film of Ta$_2$Co on ZnO(0001) / r2SCAN / energy per unit interface area -1.90 J/m^2
Pd2CuIn in I4/mmm / r2SCAN / unscreened Drude plasma frequency ħω_p 7.07 eV / lowest unscreened intraband plasma energy over electric-field directions 6.17 eV / −Re(ε)/Im(ε) at a wavelength of 633 nm 0.42 / opaque-surface solar absorptance α$_{sol}$ 33 % / daylight transmission at 10 nm thickness 31 % / bandwidth of hyperbolic dispersion 0.00 eV